DFT results

Calculations on Rb$_{2}$CuCl$_{4}$ (space group Cmce, No. 64) with BEEF-vdW yield a unit-cell volume (28 atoms) of 872.5 Å³.
With r²SCAN, we obtain for Sc$_{2}$Hf$_{2}$Al (space group Cmcm, No. 63) a unit-cell volume (Z = 4) of 428.2 Å³ and a volume per atom of 21.41 Å³.